PtNiAl2 (Fm-3m)
functional: r2SCAN
mean atomic volume: 13.1 Å³ per atom

Ni6SnTe2 (I4mm)
functional: r2SCAN
E<sub>f</sub>: -0.14 eV per atom

antiperovskite Sr<sub>3</sub>SbN
functional: HSE06 + SOC
S (undoped, 600 K): -84 μV K⁻¹
S (undoped, 900 K): -85 μV K⁻¹

Ta<sub>2</sub>W<sub>3</sub>IrAl<sub>2</sub> (P4mm)
functional: MACE-MPA-0 (machine-learned potential)
lowest optical phonon frequency at Γ (imaginary shown as negative): 57.03 cm-1

trirutile-type magnesium tantalate (100) with a cubic calcium oxide (100) overlayer
functional: r2SCAN+rVV10
work of separation: 0.395 J m⁻²
smallest cross-interface atomic separation: 2.61 Å
interface dipole potential step ΔV: -0.495 eV

YPd<sub>2</sub>Au<sub>5</sub> (Pbam)
functional: r2SCAN
Im ε<sub>inter</sub> at ħω = 0.5 eV: 84
Im ε<sub>inter</sub> at ħω = 0.75 eV: 51
Im ε<sub>inter</sub> at ħω = 1 eV: 39
Im ε<sub>inter</sub> at ħω = 1.25 eV: 29
Im ε<sub>inter</sub> at ħω = 1.5 eV: 23
Im ε<sub>inter</sub> at ħω = 2 eV: 16

CrMnAl<sub>2</sub> (P4/mmm)
functional: PBEsol+SOC
magnetic moment: 0.79 μB/atom

Zr<sub>2</sub>TiN<sub>2</sub> (C2/m), (20-1) surface plane
functional: r2SCAN+rVV10
work function φ: 3.07 eV

Mn2AuN (R-3m), (11-20) facet, slab thickness = 5.7 Å
functional: HISS
remark: doubtful: this k-mesh is coarse for a metal
work function φ: 3.96 eV

Pt4Hg (R-3m)
functional: PBEsol
mean atomic volume: 15.9 Å³ per atom

Sc<sub>2</sub>InTe<sub>4</sub> (Cmcm)
functional: r2SCAN+rVV10
Im ε<sub>inter</sub> at ħω = 3 eV: 13
Im ε<sub>inter</sub> at ħω = 5 eV: 8.1

Bi<sub>2</sub>OS<sub>2</sub> (P4/nmm), O vacancy, in the growth that favours it most
functional: r2SCAN+rVV10 with HSE06 band edges
remark: further charges may be stable
charge-state +2 formation energy (E<sub>F</sub> at the VB maximum): -1.29 eV
charge-state +1 formation energy (E<sub>F</sub> at the VB maximum): -0.02 eV
charge-state 0 formation energy (E<sub>F</sub> at the VB maximum): 1.26 eV